First-principles data

r²SCAN+rVV10 gives VPbF₇ [P-1] a unit cell volume (Z = 2) of 229.1 Å³ and a volume per atom of 12.73 Å³.
vdW-DF-cx predicts that PrB₆ [Pm-3m] has a unit cell volume (7 atoms) of 70.77 Å³ and a volume per atom of 10.11 Å³.
DFT (PBEsol) gives NiPt₂Fe [C2/m] a unit cell volume (8 atoms) of 105.4 Å³.
DFT (PBEsol) predicts that AgTiHf [P4/mmm] has a unit cell volume (6 atoms) of 109.3 Å³ and a volume per atom of 18.21 Å³.
MACE-MPA-0 (machine-learned potential) gives InCu₅ [P2/m] a unit cell volume of 81.54 Å³, a number of atoms in the cell of 6 and a volume per atom of 13.59 Å³.
DFT (PBEsol) gives full-Heusler Pd₂LiSi a unit cell volume of 202.8 Å³ and a number of atoms in the cell of 16.
DFT (r2SCAN) predicts that RhRbTe₂ [R-3m] has a unit cell volume (hexagonal axes, 12 atoms) of 354.4 Å³ and a volume per atom of 29.53 Å³.
DFT (r2SCAN) gives Au₃PdV [Cm] a unit cell volume of 163.4 Å³ and a number of formula units Z of 2.
MACE-MPA-0 (machine-learned potential) predicts that HgCuO₂ [P3m1] has a unit cell volume of 58.09 Å³ and a number of formula units Z of 1.
DFT (r2SCAN) gives TcNpBaO₆ [P312] a unit cell volume of 148.0 Å³, a number of atoms in the cell of 9 and a volume per atom of 16.45 Å³.
r²SCAN+D4 gives SbAsTe₃ [Pnma] a unit cell volume (Z = 4) of 650.6 Å³.
r²SCAN+rVV10 predicts that SnPbTeSe [R3m] has a unit cell volume (hexagonal axes, 12 atoms) of 364.0 Å³.
r²SCAN+rVV10 gives CdTe3 [Im-3m] a unit cell volume of 237.7 Å³ and a number of atoms in the cell of 8.
PET-OMat-S (machine-learned potential) predicts that NiCo₂FeB₄ [Pm] has a unit cell volume of 62.65 Å³ and a number of atoms in the cell of 8.
DFT (r2SCAN) predicts that C40 NbSi₂ has a unit cell volume of 131.0 Å³ and a number of formula units Z of 3.
rVV10 gives C7H6N4O [P-1] a unit cell volume (Z = 2) of 365.8 Å³ and a volume per atom of 10.16 Å³.
GFN1-xTB (tight binding) predicts that AlB₃As₄ [C2/m] has a unit cell volume of 483.7 Å³, a number of formula units Z of 4 and a volume per atom of 15.12 Å³.
DFT (r2SCAN) gives Ba3SiCl2 [Immm] a unit cell volume of 436.3 Å³, a number of atoms in the cell of 12 and a volume per atom of 36.36 Å³.
DFT (r2SCAN) predicts that AlLaBi₂O₆ [R3] has a unit cell volume (hexagonal axes, Z = 3) of 430.8 Å³.
r²SCAN+rVV10 predicts that NaHIBr [Cm] has a unit cell volume of 221.5 Å³ and a number of formula units Z of 2.
DFT (r2SCAN) gives SnCd₆S₃Se₄ [Cm] a unit cell volume (Z = 2) of 627.4 Å³.
revPBE0 gives GaIn₄As₅ [Imm2] a unit cell volume (20 atoms) of 552.7 Å³.
DFT (PBE) predicts that WMoO₆ [P4mm] has a unit cell volume of 115.5 Å³ and a number of formula units Z of 1.
DFT (r2SCAN) predicts that Sn3Si5GeC3 [Cm] has a unit cell volume of 438.4 Å³, a number of atoms in the cell of 24 and a volume per atom of 18.27 Å³.